formula & space group & method & remark & result \\
\hline
RbBiMnSe3 & P2_1/m & r2SCAN+rVV10 & - & magnetic moment 0.00 μB/formula unit \\
Ho4InS2 & Cmcm & r2SCAN+rVV10 & 4f moments left out & magnetic moment 0.00 μB/formula unit \\
KLaPuCl6 & P-31c & r2SCAN+U & - & magnetic moment per formula unit 6.00 μB \\
Ti4In3 & P6/mmm & r²SCAN & - & M_tot per f.u. 0.00 μ_B \\
SrFe(SO4)2 & C2/m & r2SCAN+U & - & total magnetic moment 0.00 μB per formula unit \\
V12ZnGa3 & Pmmm & r²SCAN & - & magnetic moment 7.76 μB/formula unit \\
TiNb3S4Se4 & P3m1 & rVV10 & another spin order may be lower & total spin moment 1.41 μB/formula unit \\
Sc9Al3N2 & P-3m1 & r²SCAN & the magnetic order is undecided & magnetic moment 1.81 μB per formula unit \\